Computed values

orthorhombic Cs4O10Pu3 [Amm2, No. 38] by r²SCAN shifted to the HSE06 gap → n (E ∥ a, λ = 589 nm) 2.49, refractive index at 589 nm for light polarized along b 2.47, index of refraction along c at a wavelength of 589 nm 2.31
orthorhombic AgNi2PdSn2 [Cmmm, No. 65], under biaxial strain of +2.4% in the (100) plane, other dimensions fixed by HSE06 hybrid DFT → lowest zone-center optical phonon frequency (negative if imaginary) 25.75 cm⁻¹